Simulation summary

r2SCAN predicts that Ba₂NiIr₃Sn₄ (P4̄m2, No. 115) has an average Bader charge of Ba of 1.28 e, an average Bader charge of Ni of -0.29 e, an average Bader charge of Ir of -1.29 e and an average Bader charge of Sn of 0.40 e.
r²SCAN+rVV10 predicts that La₃SbTe₂ (P3̄m1, No. 164) has an average Bader charge of La of 1.53 e, an average Bader charge of Sb of -1.70 e and an average Bader charge of Te of -1.45 e.
r2SCAN gives HoPdIn (P6̄2m, No. 189) an average Bader charge of Ho of 1.58 e, an average Bader charge of Pd of -1.37 e and an average Bader charge of In of -0.21 e.
r²SCAN+rVV10 gives AgCuIn2Te4 (I-42m) an average Bader charge of Ag of 0.12 e, an average Bader charge of Cu of 0.22 e, an average Bader charge of In of 0.82 e and an average Bader charge of Te of -0.49 e.
r²SCAN+rVV10 predicts that Fr2KCu2Cl6 (C2/m) has an average Bader charge of Fr of 0.89 e, an average Bader charge of K of 0.85 e, an average Bader charge of Cu of 0.78 e and an average Bader charge of Cl of -0.70 e.
r2SCAN predicts that Cs2Na2IrO4 (C2/m) has an average Bader charge of Cs of 0.81 e, an average Bader charge of Na of 0.87 e, an average Bader charge of Ir of 1.37 e and an average Bader charge of O of -1.18 e.
r²SCAN+rVV10 gives Rb₅GeP₃ (Pnma, No. 62) an average Bader charge of Rb of 0.74 e, an average Bader charge of Ge of 0.38 e and an average Bader charge of P of -1.36 e.
r²SCAN+rVV10 gives K₂TcI₆ (potassium hexaiodotechnetate(IV)) (P2₁/c, No. 14) an average Bader charge of K of 0.84 e, an average Bader charge of Tc of 1.04 e and an average Bader charge of I of -0.45 e.
r2SCAN predicts that LaCrN₃ (C2/c, No. 15) has an average Bader charge of La of 2.04 e, an average Bader charge of Cr of 1.80 e and an average Bader charge of N of -1.28 e.
r2SCAN predicts that Er₄NiGa₁₂ (Im3̄m, No. 229) has an average Bader charge of Er of 1.44 e, an average Bader charge of Ni of -0.49 e and an average Bader charge of Ga of -0.44 e.
r2SCAN predicts that BaAg2 (P6/mmm) has an average Bader charge of Ba of 1.27 e and an average Bader charge of Ag of -0.64 e.
r2SCAN gives LaNiRhSbP (P4/nmm, No. 129) an average Bader charge of La of 1.57 e, an average Bader charge of Ni of -0.10 e, an average Bader charge of Rh of -0.62 e, an average Bader charge of Sb of -0.15 e and an average Bader charge of P of -0.71 e.
r²SCAN+U gives Rb₃Pu₂Br₈ (C2/m, No. 12) an average Bader charge of Rb of 0.85 e, an average Bader charge of Pu of 1.76 e and an average Bader charge of Br of -0.76 e.
r²SCAN+rVV10 predicts that ordered Cs₀.₅Rb₀.₅CaP (P4mm, No. 99) has an average Bader charge of Cs of 0.67 e, an average Bader charge of Rb of 0.74 e, an average Bader charge of Ca of 1.38 e and an average Bader charge of P of -2.08 e.
r2SCAN gives MgZr₃Rh₂ (P4mm, No. 99) an average Bader charge of Mg of 1.47 e, an average Bader charge of Zr of 0.76 e and an average Bader charge of Rh of -1.88 e.
r2SCAN gives Rh₃Be₅ (Cmmm, No. 65) an average Bader charge of Rh of -2.51 e and an average Bader charge of Be of 1.51 e.
r2SCAN predicts that La₂AuGe₃ (C2/m, No. 12) has an average Bader charge of La of 1.53 e, an average Bader charge of Au of -1.21 e and an average Bader charge of Ge of -0.62 e.
r2SCAN predicts that MnPd4Au4 (I4/mmm) has an average Bader charge of Mn of 1.05 e, an average Bader charge of Pd of -0.09 e and an average Bader charge of Au of -0.18 e.
r2SCAN gives NaLiRhF₅ (C2/c, No. 15) an average Bader charge of Na of 0.92 e, an average Bader charge of Li of 0.91 e, an average Bader charge of Rh of 1.68 e and an average Bader charge of F of -0.70 e.
r²SCAN+U predicts that BaYNiO₄ (I4mm, No. 107) has an average Bader charge of Ba of 1.53 e, an average Bader charge of Y of 2.22 e, an average Bader charge of Ni of 1.38 e and an average Bader charge of O of -1.28 e.
r²SCAN+rVV10 predicts that K2HgI3Br (Ama2) has an average Bader charge of K of 0.84 e, an average Bader charge of Hg of 0.48 e, an average Bader charge of I of -0.50 e and an average Bader charge of Br of -0.65 e.
r2SCAN gives GaAl₂N₃ (Cm, No. 8) an average Bader charge of Ga of 1.65 e, an average Bader charge of Al of 2.48 e and an average Bader charge of N of -2.21 e.
r²SCAN+rVV10 gives C₂₄H₄₆Cl₂P₂Pt (P1̄, No. 2) an average Bader charge of Pt of 0.21 e, an average Bader charge of C of -0.14 e, an average Bader charge of P of 1.83 e, an average Bader charge of H of 0.01 e and an average Bader charge of Cl of -0.53 e.
r2SCAN gives Sr17Ge6N14 (P-1) an average Bader charge of Sr of 1.40 e, an average Bader charge of Ge of 0.29 e and an average Bader charge of N of -1.83 e.